Computed values

With r²SCAN, we obtain for NaF₂(BF₄) [C2/m] a magnetic moment of 0.00 μB per formula unit.
With PBE+U, we obtain for cadmium pyrovanadate [C2/m] a magnetic moment of 0.00 μB per formula unit.
Calculations on Sr₂CaWO₆ [P2₁/c] with r2SCAN+U yield a magnetic moment per formula unit of 0.00 μB.
With r²SCAN, we obtain for Sc₃Se [I4̄] a magnetic moment of 0.62 μB/formula unit.